orthorhombic zinc(II) selenide (ZnSe) [#59] by PET-OMat-S+D3(BJ) (machine-learned potential) → cell volume (12 atoms) 293.9 Å³
orthorhombic GaInAs2 [#33] by DFT-r2SCAN → unit cell volume 407.5 Å³, number of formula units Z 4, volume per atom 25.47 Å³
tetragonal AgSr2SF3 [#129] by DFT-r2SCAN → conventional cell volume 247.8 Å³, number of atoms in the cell 14, volume per atom 17.70 Å³
cubic potassium tetrahydroborate [#216] by WC → volume of the unit cell 279.5 Å³, number of formula units Z 4
trigonal Al2BAs3 [#156] by DFT-PBE → unit cell volume (6 atoms) 122.0 Å³
trigonal Ga2InN3 [#156] by PW91 → unit-cell volume 80.30 Å³, number of formula units Z 1
LaRhSi3 [I4mm] by MACE-MPA-0 (machine-learned potential) → unit-cell volume (10 atoms) 182.9 Å³
monoclinic AlInTe3 [#12] by PET-MAD-S 1.6+D3(BJ) (machine-learned potential) → conventional cell volume (Z = 4) 656.4 Å³
tetragonal Ru2TiHf [#123] by DFT-r2SCAN → unit cell volume 62.60 Å³, number of formula units Z 1, volume per atom 15.65 Å³
rock-salt mercuric telluride by HISS → conventional cell volume 221.9 Å³, number of formula units Z 4
orthorhombic potassium stannate (K2SnO3) [#62] by DFT-PBEsol → volume of the conventional unit cell 415.2 Å³, number of formula units Z 4
triclinic Ga4PbCa3O10 [#1] by DFT-r2SCAN → unit-cell volume 224.5 Å³, number of atoms in the cell 18
orthorhombic NiCoWVB2 [#31] by DFT-r2SCAN → unit cell volume 117.1 Å³, number of atoms in the cell 12
YScInN3 [Cmmm] by PET-OMat-S (machine-learned potential) → unit-cell volume 316.8 Å³, number of formula units Z 4
cubic BiBa3O [#221] by r²SCAN+rVV10 → volume of the unit cell (5 atoms) 158.5 Å³
C16H24CdN8O8 [P-1] by r²SCAN+rVV10 → conventional cell volume (Z = 1) 519.8 Å³, volume per atom 9.120 Å³